tetragonal Sn$_2$HgMgAs$_4$ (I$\bar{4}$) by HSE06+SOC => undoped conductivity over relaxation time (a, 300 K) 0.00038 ×10¹⁸ per Ω m s, undoped conductivity over relaxation time (a, 600 K) 0.057 ×10¹⁸ per Ω m s, undoped conductivity over relaxation time (a, 900 K) 0.37 ×10¹⁸ per Ω m s, undoped conductivity over relaxation time (c, 300 K) 0.00036 ×10¹⁸ per Ω m s, undoped conductivity over relaxation time (c, 600 K) 0.054 ×10¹⁸ per Ω m s, undoped conductivity over relaxation time (c, 900 K) 0.34 ×10¹⁸ per Ω m s
Hg2Ge2As3P (C2) by r2SCAN+SOC (remark: The undoped crystal's own electrons and holes change the coefficient by 10 μV/K or more up to 10¹⁹ per cm³ at 300 K, up to 10¹⁹ at 600 K and up to 10²⁰ at 900 K, and the second set's often at heavier doping and lower temperature too. Those values, of which some even have their sign reversed, hang on the gap, and on giving electrons and holes the same relaxation time. r2SCAN usually makes a gap too narrow. HSE06 gives these bands a gap of 0.04 eV) => undoped conductivity over relaxation time (best conducting, 300 K) 0.83 ×10¹⁸ per Ω m s, undoped conductivity over relaxation time (best conducting, 600 K) 2.3 ×10¹⁸ per Ω m s, undoped conductivity over relaxation time (best conducting, 900 K) 4.0 ×10¹⁸ per Ω m s, undoped conductivity over relaxation time (second, 300 K) 0.38 ×10¹⁸ per Ω m s, undoped conductivity over relaxation time (second, 600 K) 1.4 ×10¹⁸ per Ω m s, undoped conductivity over relaxation time (second, 900 K) 2.8 ×10¹⁸ per Ω m s
hexagonal MoS$_2$ (P6$_3$/mmc) by r2SCAN+SOC => undoped conductivity over relaxation time (900 K) 0.0034 ×10¹⁸ per Ω m s
monoclinic Sb$_2$AsS$_2$ (C2/m) by HSE06+SOC => undoped conductivity over relaxation time (best conducting, 300 K) 2.9e-05 ×10¹⁸ per Ω m s, undoped conductivity over relaxation time (best conducting, 600 K) 0.023 ×10¹⁸ per Ω m s, undoped conductivity over relaxation time (best conducting, 900 K) 0.28 ×10¹⁸ per Ω m s, undoped conductivity over relaxation time (second, 300 K) 1e-05 ×10¹⁸ per Ω m s, undoped conductivity over relaxation time (second, 600 K) 0.0077 ×10¹⁸ per Ω m s, undoped conductivity over relaxation time (second, 900 K) 0.087 ×10¹⁸ per Ω m s
wurtzite CdS (P63mc) by r2SCAN+SOC => undoped conductivity over relaxation time (900 K) 0.00022 ×10¹⁸ per Ω m s
Pd5GaAs (P4/mmm) by r2SCAN+SOC (remark: The undoped crystal's own electrons and holes change the coefficient by 10 μV/K or more up to 10²⁰ per cm³ at 300 K, up to 10²¹ at 600 K and up to 10²¹ at 900 K, and the second set's often at heavier doping and lower temperature too. Those values hang on the overlap, and on giving electrons and holes the same relaxation time. r2SCAN can close a real gap) => undoped conductivity over relaxation time (300 K) 190 ×10¹⁸ per Ω m s, undoped conductivity over relaxation time (600 K) 200 ×10¹⁸ per Ω m s, undoped conductivity over relaxation time (900 K) 200 ×10¹⁸ per Ω m s
trigonal Cu$_2$ZrP$_2$ (P$\bar{3}$m1) by r2SCAN+SOC (remark: The undoped crystal's own electrons and holes change the coefficient by 10 μV/K or more up to 10²¹ per cm³ at 300 K, up to 10²¹ at 600 K and up to 10²¹ at 900 K, and the second set's often at heavier doping and lower temperature too. Those values, of which some even have their sign reversed, hang on the overlap, and on giving electrons and holes the same relaxation time. r2SCAN can close a real gap. HSE06 gives these bands no gap) => undoped conductivity over relaxation time (a, 300 K) 120 ×10¹⁸ per Ω m s, undoped conductivity over relaxation time (a, 600 K) 130 ×10¹⁸ per Ω m s, undoped conductivity over relaxation time (a, 900 K) 130 ×10¹⁸ per Ω m s, undoped conductivity over relaxation time (c, 300 K) 200 ×10¹⁸ per Ω m s, undoped conductivity over relaxation time (c, 600 K) 200 ×10¹⁸ per Ω m s, undoped conductivity over relaxation time (c, 900 K) 200 ×10¹⁸ per Ω m s
trigonal Mg$_5$BaSb$_4$ (P$\bar{3}$m1) by HSE06+SOC => undoped conductivity over relaxation time (a, 600 K) 0.010 ×10¹⁸ per Ω m s, undoped conductivity over relaxation time (a, 900 K) 0.17 ×10¹⁸ per Ω m s, undoped conductivity over relaxation time (c, 600 K) 0.011 ×10¹⁸ per Ω m s, undoped conductivity over relaxation time (c, 900 K) 0.13 ×10¹⁸ per Ω m s
ullmannite-type IrSbSe (P2$_1$3) by r2SCAN+SOC => undoped conductivity over relaxation time (900 K) 0.0043 ×10¹⁸ per Ω m s
monoclinic BiLaS$_3$ (P2$_1$/m) by r2SCAN+SOC (remark: The undoped crystal's own electrons and holes change the coefficient by 10 μV/K or more up to 10¹⁸ per cm³ at 900 K, and the second set's often at heavier doping and lower temperature too. Those values hang on the gap, and on giving electrons and holes the same relaxation time. r2SCAN usually makes a gap too narrow. HSE06 gives these bands a gap of 1.32 eV) => undoped conductivity over relaxation time (600 K) 0.00040 ×10¹⁸ per Ω m s, undoped conductivity over relaxation time (900 K) 0.017 ×10¹⁸ per Ω m s
rhombohedral Cd$_4$TeSe$_3$ (R3m) by r2SCAN+SOC (remark: The undoped crystal's own electrons and holes change the coefficient by 10 μV/K or more up to 10¹⁹ per cm³ at 600 K and up to 10¹⁹ at 900 K, and the second set's often at heavier doping and lower temperature too. Those values, of which some even have their sign reversed, hang on the gap, and on giving electrons and holes the same relaxation time. r2SCAN usually makes a gap too narrow. HSE06 gives these bands a gap of 0.63 eV) => undoped conductivity over relaxation time (a, 300 K) 0.0069 ×10¹⁸ per Ω m s, undoped conductivity over relaxation time (a, 600 K) 0.21 ×10¹⁸ per Ω m s, undoped conductivity over relaxation time (a, 900 K) 0.76 ×10¹⁸ per Ω m s, undoped conductivity over relaxation time (c, 300 K) 0.0046 ×10¹⁸ per Ω m s, undoped conductivity over relaxation time (c, 600 K) 0.15 ×10¹⁸ per Ω m s, undoped conductivity over relaxation time (c, 900 K) 0.56 ×10¹⁸ per Ω m s
ZrPdSi (Pnma) by r2SCAN+SOC (remark: The undoped crystal's own electrons and holes change the coefficient by 10 μV/K or more up to 10²¹ per cm³ at 300 K, up to 10²¹ at 600 K and up to 10²¹ at 900 K, and the second set's often at heavier doping and lower temperature too. Those values, of which some even have their sign reversed, hang on the overlap, and on giving electrons and holes the same relaxation time. HSE06 gives these bands no gap) => undoped conductivity over relaxation time (c, 300 K) 17 ×10¹⁸ per Ω m s, undoped conductivity over relaxation time (c, 600 K) 24 ×10¹⁸ per Ω m s, undoped conductivity over relaxation time (c, 900 K) 33 ×10¹⁸ per Ω m s
cubic PbCs$_2$Cl$_6$ (Fm$\bar{3}$m) by r2SCAN+SOC => undoped conductivity over relaxation time (900 K) 0.00055 ×10¹⁸ per Ω m s
monoclinic Ga$_4$InAgTe$_8$ (C2) by r2SCAN+SOC (remark: The undoped crystal's own electrons and holes change the coefficient by 10 μV/K or more up to 10¹⁸ per cm³ at 600 K and up to 10¹⁹ at 900 K, and the second set's often at heavier doping and lower temperature too. Those values, of which some even have their sign reversed, hang on the gap, and on giving electrons and holes the same relaxation time. r2SCAN usually makes a gap too narrow. HSE06 gives these bands a gap of 0.75 eV) => undoped conductivity over relaxation time (300 K) 0.00026 ×10¹⁸ per Ω m s, undoped conductivity over relaxation time (600 K) 0.054 ×10¹⁸ per Ω m s, undoped conductivity over relaxation time (900 K) 0.43 ×10¹⁸ per Ω m s
tetragonal Sr$_5$Sb$_3$F (I4/mcm) by HSE06+SOC => undoped conductivity over relaxation time (a, 600 K) 0.00045 ×10¹⁸ per Ω m s, undoped conductivity over relaxation time (a, 900 K) 0.020 ×10¹⁸ per Ω m s, undoped conductivity over relaxation time (c, 600 K) 0.00018 ×10¹⁸ per Ω m s, undoped conductivity over relaxation time (c, 900 K) 0.0079 ×10¹⁸ per Ω m s
tetragonal MoO$_3$ (P4/nmm) by r2SCAN+SOC (remark: The undoped crystal's own electrons and holes change the coefficient by 10 μV/K or more up to 10²⁰ per cm³ at 300 K, up to 10²⁰ at 600 K and up to 10²¹ at 900 K, and the second set's often at heavier doping and lower temperature too. Those values, of which some even have their sign reversed, hang on the gap, and on giving electrons and holes the same relaxation time. r2SCAN usually makes a gap too narrow. HSE06 gives these bands a gap of 0.82 eV) => undoped conductivity over relaxation time (a, 300 K) 1.9 ×10¹⁸ per Ω m s, undoped conductivity over relaxation time (a, 600 K) 10 ×10¹⁸ per Ω m s, undoped conductivity over relaxation time (a, 900 K) 20 ×10¹⁸ per Ω m s, undoped conductivity over relaxation time (c, 300 K) 0.00040 ×10¹⁸ per Ω m s, undoped conductivity over relaxation time (c, 600 K) 0.0014 ×10¹⁸ per Ω m s, undoped conductivity over relaxation time (c, 900 K) 0.0032 ×10¹⁸ per Ω m s
monoclinic Sc$_2$S$_3$ (C2/c) by r2SCAN+SOC => undoped conductivity over relaxation time (900 K) 0.0020 ×10¹⁸ per Ω m s
orthorhombic HgAgSBr (Pmma) by r2SCAN+SOC => undoped conductivity over relaxation time (900 K) 0.00046 ×10¹⁸ per Ω m s
monoclinic SnCdAg$_2$S$_4$ (Pm) by r2SCAN+SOC (remark: The undoped crystal's own electrons and holes change the coefficient by 10 μV/K or more up to 10²⁰ per cm³ at 300 K, up to 10²⁰ at 600 K and up to 10²⁰ at 900 K, and the second set's often at heavier doping and lower temperature too. Those values, of which some even have their sign reversed, hang on the gap, and on giving electrons and holes the same relaxation time. r2SCAN can close a real gap. HSE06 gives these bands a gap of 0.41 eV) => undoped conductivity over relaxation time (300 K) 1.2 ×10¹⁸ per Ω m s, undoped conductivity over relaxation time (600 K) 2.8 ×10¹⁸ per Ω m s, undoped conductivity over relaxation time (900 K) 4.8 ×10¹⁸ per Ω m s
monoclinic ZnSiAsP (Cc) by r2SCAN+SOC => undoped conductivity over relaxation time (best conducting, 900 K) 0.0014 ×10¹⁸ per Ω m s, undoped conductivity over relaxation time (second, 900 K) 0.0013 ×10¹⁸ per Ω m s, undoped conductivity over relaxation time (third, 900 K) 0.0011 ×10¹⁸ per Ω m s
monoclinic GeIr$_2$Se$_5$ (P2/m) by r2SCAN+SOC (remark: The undoped crystal's own electrons and holes change the coefficient by 10 μV/K or more up to 10¹⁸ per cm³ at 600 K and up to 10¹⁹ at 900 K, and the second set's often at heavier doping and lower temperature too. Those values, of which some even have their sign reversed, hang on the gap, and on giving electrons and holes the same relaxation time. r2SCAN usually makes a gap too narrow. HSE06 gives these bands a gap of 1.30 eV) => undoped conductivity over relaxation time (best conducting, 600 K) 0.0082 ×10¹⁸ per Ω m s, undoped conductivity over relaxation time (best conducting, 900 K) 0.17 ×10¹⁸ per Ω m s, undoped conductivity over relaxation time (second, 600 K) 0.0033 ×10¹⁸ per Ω m s, undoped conductivity over relaxation time (second, 900 K) 0.074 ×10¹⁸ per Ω m s, undoped conductivity over relaxation time (third, 600 K) 0.00082 ×10¹⁸ per Ω m s, undoped conductivity over relaxation time (third, 900 K) 0.014 ×10¹⁸ per Ω m s
monoclinic In$_2$GeS$_4$ (C2/m) by r2SCAN+SOC (remark: The undoped crystal's own electrons and holes change the coefficient by 10 μV/K or more up to 10¹⁹ per cm³ at 900 K, and the second set's often at heavier doping and lower temperature too. Those values hang on the gap, and on giving electrons and holes the same relaxation time. r2SCAN usually makes a gap too narrow. HSE06 gives these bands a gap of 1.15 eV) => undoped conductivity over relaxation time (600 K) 0.0059 ×10¹⁸ per Ω m s, undoped conductivity over relaxation time (900 K) 0.13 ×10¹⁸ per Ω m s
YZnSn (P63/mmc) by r2SCAN+SOC (remark: The undoped crystal's own electrons and holes change the coefficient by 10 μV/K or more up to 10²¹ per cm³ at 300 K, up to 10²¹ at 600 K and up to 10²¹ at 900 K, and the second set's often at heavier doping and lower temperature too. Those values, of which some even have their sign reversed, hang on the overlap, and on giving electrons and holes the same relaxation time. r2SCAN can close a real gap. HSE06 gives these bands no gap) => undoped conductivity over relaxation time (300 K) 97 ×10¹⁸ per Ω m s, undoped conductivity over relaxation time (600 K) 99 ×10¹⁸ per Ω m s, undoped conductivity over relaxation time (900 K) 100 ×10¹⁸ per Ω m s
tetragonal Cd$_2$HgMgSe$_4$ (I$\bar{4}$2m) by r2SCAN+SOC (remark: The undoped crystal's own electrons and holes change the coefficient by 10 μV/K or more up to 10¹⁸ per cm³ at 900 K, and the second set's often at heavier doping and lower temperature too. Those values hang on the gap, and on giving electrons and holes the same relaxation time. r2SCAN usually makes a gap too narrow. HSE06 gives these bands a gap of 1.50 eV) => undoped conductivity over relaxation time (600 K) 0.00015 ×10¹⁸ per Ω m s, undoped conductivity over relaxation time (900 K) 0.0087 ×10¹⁸ per Ω m s
SrLaAsTe (R3m) by r2SCAN+SOC (remark: The undoped crystal's own electrons and holes change the coefficient by 10 μV/K or more up to 10¹⁸ per cm³ at 900 K, and the second set's often at heavier doping and lower temperature too. Those values hang on the gap, and on giving electrons and holes the same relaxation time. r2SCAN usually makes a gap too narrow. HSE06 gives these bands a gap of 1.12 eV) => undoped conductivity over relaxation time (a, 600 K) 0.00048 ×10¹⁸ per Ω m s, undoped conductivity over relaxation time (a, 900 K) 0.022 ×10¹⁸ per Ω m s, undoped conductivity over relaxation time (c, 600 K) 0.00049 ×10¹⁸ per Ω m s, undoped conductivity over relaxation time (c, 900 K) 0.022 ×10¹⁸ per Ω m s
monoclinic BeSiAsP (Cc) by HSE06+SOC => undoped conductivity over relaxation time (best conducting, 900 K) 0.00042 ×10¹⁸ per Ω m s, undoped conductivity over relaxation time (second, 900 K) 0.00036 ×10¹⁸ per Ω m s, undoped conductivity over relaxation time (third, 900 K) 0.00030 ×10¹⁸ per Ω m s
NbRhGe (Pnma) by HSE06+SOC => undoped conductivity over relaxation time (300 K) 53 ×10¹⁸ per Ω m s, undoped conductivity over relaxation time (600 K) 56 ×10¹⁸ per Ω m s, undoped conductivity over relaxation time (900 K) 60 ×10¹⁸ per Ω m s
monoclinic La$_4$N$_2$Te$_2$S (C2/m) by HSE06+SOC => undoped conductivity over relaxation time (best conducting, 600 K) 0.00019 ×10¹⁸ per Ω m s, undoped conductivity over relaxation time (best conducting, 900 K) 0.014 ×10¹⁸ per Ω m s, undoped conductivity over relaxation time (second, 600 K) 0.00017 ×10¹⁸ per Ω m s, undoped conductivity over relaxation time (second, 900 K) 0.0095 ×10¹⁸ per Ω m s, undoped conductivity over relaxation time (third, 600 K) 9.6e-05 ×10¹⁸ per Ω m s, undoped conductivity over relaxation time (third, 900 K) 0.0052 ×10¹⁸ per Ω m s
Sr4Bi2O (I4/mmm) by r2SCAN+SOC (remark: The undoped crystal's own electrons and holes change the coefficient by 10 μV/K or more up to 10¹⁸ per cm³ at 900 K, and the second set's often at heavier doping and lower temperature too. Those values hang on the gap, and on giving electrons and holes the same relaxation time. r2SCAN usually makes a gap too narrow. HSE06 gives these bands a gap of 0.86 eV) => undoped conductivity over relaxation time (a, 600 K) 0.0030 ×10¹⁸ per Ω m s, undoped conductivity over relaxation time (a, 900 K) 0.061 ×10¹⁸ per Ω m s, undoped conductivity over relaxation time (c, 600 K) 0.00081 ×10¹⁸ per Ω m s, undoped conductivity over relaxation time (c, 900 K) 0.018 ×10¹⁸ per Ω m s
CrB-type NbB (Cmcm) by HSE06+SOC => undoped conductivity over relaxation time (300 K) 500 ×10¹⁸ per Ω m s, undoped conductivity over relaxation time (600 K) 490 ×10¹⁸ per Ω m s, undoped conductivity over relaxation time (900 K) 490 ×10¹⁸ per Ω m s
tetragonal Cd$_2$Hg$_2$MgSe$_5$ (I$\bar{4}$m2) by r2SCAN+SOC (remark: The undoped crystal's own electrons and holes change the coefficient by 10 μV/K or more up to 10¹⁸ per cm³ at 600 K and up to 10¹⁹ at 900 K, and the second set's often at heavier doping and lower temperature too. Those values, of which some even have their sign reversed, hang on the gap, and on giving electrons and holes the same relaxation time. r2SCAN usually makes a gap too narrow. HSE06 gives these bands a gap of 0.87 eV) => undoped conductivity over relaxation time (300 K) 0.00019 ×10¹⁸ per Ω m s, undoped conductivity over relaxation time (600 K) 0.046 ×10¹⁸ per Ω m s, undoped conductivity over relaxation time (900 K) 0.34 ×10¹⁸ per Ω m s
rhombohedral NbCu$_3$Te$_3$S (R3m) by HSE06+SOC => undoped conductivity over relaxation time (a, 900 K) 0.0017 ×10¹⁸ per Ω m s, undoped conductivity over relaxation time (c, 900 K) 0.0012 ×10¹⁸ per Ω m s